Simulation summary

formula & space group & method & volume magnetization μ$_{0M}$ [T] & spin polarization at the Fermi level [%] \\
\hline
CaLaMg$_{2}$ & P4/mmm & r²SCAN & 0.037 & 1 \\
YNiRhIn & F-43m & r²SCAN & 0.094 & -31 \\
Sr$_{5}$In$_{3}$ & I4/mcm & r²SCAN & 0.011 & 24 \\
Ba$_{4}$SrAg & P2$_{1}$/m & r²SCAN & 0.030 & 14 \\
Ba$_{6}$Zn$_{5}$ & Immm & r²SCAN & 0.013 & 4 \\
Hf$_{4}$Cu$_{2}$In$_{5}$ & P2/m & r²SCAN & 0.042 & -12 \\
Fe$_{2}$Pt & Fd-3m & r²SCAN & 1.80 & -49 \\
Sr$_{2}$IrAl$_{2}$ & R-3m & r²SCAN & 0.038 & 31 \\